Formula & Space group & System & Theory & Surface ionization potential (IP) [eV] \\
\hline
Ba$_{3}$Bi$_{2}$O$_{6}$(100) slab & I4/mmm & top layer Ba$_{3}$Bi$_{2}$O$_{6}$, then Ba$_{3}$Bi$_{2}$O$_{6}$, from the bulk band edges & hybrid DFT (HSE06) & 2.15 \\
Cs2S & Pnma & (110) surface, 13.5 Å film & DFT (r2SCAN) & 2.66 \\